First-principles data

La<sub>2</sub>Pt<sub>3</sub>Al<sub>4</sub>Si<sub>2</sub> [Cmmm, No. 65] by r²SCAN (remark: metallic, and in good metals electrons carry most of the heat) -> bulk modulus divided by modulus of rigidity 2.43, speed of longitudinal sound waves 4.82 km s⁻¹, shear-wave speed c<sub>s</sub> 2.49 km s⁻¹, mean acoustic wave velocity 2.79 km s⁻¹, Debye temperature 308 K, amorphous limit of the lattice thermal conductivity 0.75 W m⁻¹ K⁻¹
La3Zn2Sn2 [Immm] by r²SCAN -> DOS within ~0.4 eV of E<sub>F</sub> 0.762 states/eV per atom
Y<sub>3</sub>RuIn [Pm-3m, No. 221] by derived from r2SCAN and from the RPA on formation and cohesion (on r2SCAN's orbitals) -> RPA–DFT formation energy discrepancy 0.126 eV per atom
Ca<sub>3</sub>Pt<sub>8</sub>In [R3m, No. 160] by r²SCAN -> smallest platinum–platinum separation d<sub>min</sub> 2.68 Å, shortest Ca–Pt distance 3.10 Å, shortest Pt–In distance 3.14 Å
Cu<sub>2</sub>CdSnTeSe<sub>3</sub> [Cm, No. 8] by HSE06 -> calculated bandgap energy 0.60 eV
PuSn<sub>2</sub>I<sub>6</sub> [C2/m, No. 12] by r2SCAN+rVV10 -> DOS at the Fermi level 0.14 per eV per atom
amorphous SiCOH (atomic ratio Si:C:O:H = 24:52:5:19, ρ = 2.405 g/cm³) by r2SCAN+rVV10 (remark: a learned potential made the glass) -> Young's modulus 185.096 GPa, mean bond distance 1.757 Å, formation energy E<sub>f</sub> 0.077 eV per atom, pressure 2.114 GPa
magnesium orthovanadate (Mg<sub>3</sub>V<sub>2</sub>O<sub>8</sub>) [R-3m, No. 166], substitutional N on the O site (N<sub>O</sub>), site 18h at 0.15 0.85 0.58 by r2SCAN with HSE06 band edges -> (3+/2+) triple donor level above the valence band 0.88 eV, (3+/2+) triple donor level below the conduction band 4.10 eV, (2+/+) double donor level above the valence band 1.05 eV, (2+/+) double donor level below the conduction band 3.93 eV, (0/−) acceptor level above the valence band 2.66 eV, (0/−) acceptor level below the conduction band 2.31 eV
Nb<sub>2</sub>WS<sub>6</sub> [C2/m, No. 12] by HSE06+D3(BJ) (remark: doubtful: it includes the strain energy of another functional's geometry) -> formation enthalpy -1.05 eV per atom
ThAs8O18 [C2/c] by r2SCAN shifted to the HSE06 gap -> direct-transition absorption onset at α = 1 × 10⁴ cm⁻¹ 5.60 eV, calculated offset of the absorption onset above the band gap 0.11 eV, direct-transition absorption onset at α = 10 × 10⁴ cm⁻¹ 5.99 eV, direct contribution to the absorption coefficient at 589 nm 0.00 per μm, ideal solar cell efficiency for a 0.5 μm thick absorber with direct absorption only 0.0 %
HfCo<sub>2</sub>Ag [P4/mmm, No. 123], on the lattice of HfCo2Cu by PBEsol (remark: without LO-TO splitting) -> maximum zone-center phonon frequency (no LO-TO splitting) 286 1/cm
GdZn<sub>2</sub>Al<sub>2</sub> [I4/mmm, No. 139] by r²SCAN -> formation enthalpy -0.46 eV per atom
Ba<sub>2</sub>SrWO<sub>6</sub> [I4/m, No. 87] by r²SCAN -> energy separation between the two highest valence bands 0.04 eV
Os<sub>2</sub>As<sub>3</sub>P [Pm, No. 6], 189Os Mössbauer effect by r²SCAN -> mean IS (rel. to Ir-189 source) 0.57 mm/s
AuCoF<sub>6</sub>, substitutional Rh on the Co site (Rh<sub>Co</sub>) in a sheet, 1 in 4 by vdW-DF-cx -> E<sub>vac</sub> − E<sub>VBM</sub> 7.64 eV
monolayer PdS2 on NbS2 by r2SCAN+rVV10 with HSE06 band edges (remark: this method failed a lab check: a barrier's change between two contacts, against spectra) -> n-type Schottky barrier height 1.60 eV, p-type Schottky barrier height 0.640 eV
GaF3 [Fd-3m] by r2SCAN+SOC -> VB spin splitting 0.00 meV, valence-band spin-splitting constant 0.00 eV Å, SOC-induced conduction-band spin splitting 0.00 meV, linear spin-splitting coefficient of the conduction band 0.00 eV Å
CaSn3Ge4Te8 [Cm] by r2SCAN+rVV10 -> formation enthalpy -0.33 eV per atom
Pd<sub>3</sub>Zn<sub>2</sub>In<sub>2</sub> [C2/m, No. 12] by r²SCAN -> formation enthalpy -0.47 eV per atom
BaCu<sub>2</sub>(AsO<sub>4</sub>)<sub>2</sub> [P2<sub>1</sub>/c, No. 14] by r²SCAN -> stiffness coefficient c<sub>46</sub> -0.6 GPa
β-K2Te2 [P63/mmc], at 300 K by r2SCAN+rVV10 -> a-axis lattice thermal conductivity of a single 100 nm grain 0.53 W m⁻¹ K⁻¹, κ<sub>L</sub> along b in a single 100 nm grain 0.53 W m⁻¹ K⁻¹, grain-interior phonon thermal conductivity parallel to c at 100 nm grain size 0.38 W m⁻¹ K⁻¹
Y<sub>4</sub>Ni<sub>3</sub>Al<sub>16</sub> [P4/mmm, No. 123] by r²SCAN -> average volume per atom 17.5 A^3/atom
lithium tetrabromozincate (Li<sub>2</sub>ZnBr<sub>4</sub>) [I-4, No. 82] by optB88-vdW -> c<sub>44</sub> 11.46 GPa, highest zone-center phonon frequency of the computed cell 342.8 1/cm, isotropic Poisson ratio (VRH) 0.312, longitudinal sound velocity v<sub>l</sub> (polycrystalline) 2.853 km s⁻¹, transverse acoustic velocity v<sub>T</sub> in polycrystalline form 1.490 km s⁻¹, elastic-constant Debye temperature T<sub>D</sub> 166.2 K
TaSb3O8 [Pc] by r²SCAN -> electron effective mass for density of states calculations 0.63 m0, electron effective density of states (Nc) at 300 K 1.3e+19 per cm³, splitting between the lowest and second-lowest conduction bands 0.47 eV, hole effective mass 3.9 m0, hole density-of-states effective mass 6.1 m0, effective density of states in the valence band at 300 K 3.7e+20 per cm³